Calculated properties

Crystal, Space group, System, Theory, Result
Rb2PoCl6, Fm-3m, -, r2SCAN+rVV10, rubidium electric field gradient (V_zz) 0.00 ×10²¹ V/m²; polonium electric field gradient (V_zz) 0.00 ×10²¹ V/m²; chlorine electric field gradient (V_zz) 13.2 ×10²¹ V/m²; η of the EFG at Cl 0.00; Cl quadrupolar coupling magnitude 26.0 MHz; highest Cl NQR frequency 13.0 MHz
Y4PtAg3, No. 123, -, DFT (r2SCAN), mean atomic volume 23.1 A^3/atom
cubic perovskite KUO3, -, -, r2SCAN+U and HSE06, static relative permittivity 17.5
CaScGaS4, No. 74, at 300 K, DFT (r2SCAN), phonon frequency below which 50% of the heat is carried for a grain size of 100 nm 78 cm^-1; phonon frequency below which 90% of the heat is carried for a grain size of 100 nm 181 cm^-1
IrAl4Ge, No. 141, -, PBEsol + SOC, phonon energy at which the cumulative resistivity at 77 K reaches 50% of its total 12 meV
MgHg2Te3, Cc, -, r2SCAN+rVV10, mean Mg on-site force constant 79 N/m; mean Hg on-site force constant 62 N/m; mean Te on-site force constant 100 N/m
BaSiO3, No. 14, -, DFT (r2SCAN), magnetic moment per atom 0.00 Bohr magnetons per atom
TiPdPb, F-43m, -, EAM (force field), K_0 92 GPa
Ag2GaBSe4, I-4, (101) surface, DFT (r2SCAN), surface energy per unit area 0.29 J m-2
SiGe(110) covered by YF3(010), -, -, r2SCAN+rVV10 with HSE06 band edges, ΔE_v (YF3 relative to SiGe) -6.34 eV; ΔE_c (YF3 relative to SiGe) 2.97 eV
V3Ga2Al, No. 65, -, DFT (r2SCAN), gallium electric field gradient (V_zz) -6.16 ×10²¹ V/m²; η of the EFG at Ga 0.08; Ga quadrupolar coupling magnitude 25.5 MHz; highest Ga NQR frequency 12.8 MHz; aluminum electric field gradient (V_zz) -2.21 ×10²¹ V/m²; η of the EFG at Al 0.12
PbGeO4, No. 30, on the lattice of SnGeO4, hybrid DFT (HSE06), calculated direct band gap 2.436 eV